First-principles data

| formula | symmetry | system | method | δIS (Ir, rel. to Ir metal) [mm/s] |
|---|---|---|---|---|
| Ga2IrMg8 | C2/m, no. 12 | Ir-193 Mossbauer data | r2SCAN | 0.56 |
| IrNi3Y3 | Cmcm, no. 63 | Ir-193 Mossbauer data | r2SCAN | 1.47 |
| SrZnIrO5 | C2/c | 193Ir Mössbauer spectrum | r2SCAN | 0.73 |
| Ir2Ni8Co | C2/m, no. 12 | Ir-193 Mossbauer data | r2SCAN | 0.77 |
| IrBi2SrO6 | P21/c, no. 14 | Ir-193 Mossbauer data | r2SCAN | -0.97 |
| CuIrLa4 | P21/m, no. 11 | Ir-193 Mossbauer data | r2SCAN | 2.95 |
| La5Ir2Sb | I4/mcm | 193Ir Mössbauer spectrum | r2SCAN | 2.55 |
| IrV9 | C2/m, no. 12 | Ir-193 Mossbauer data | r2SCAN | 2.20 |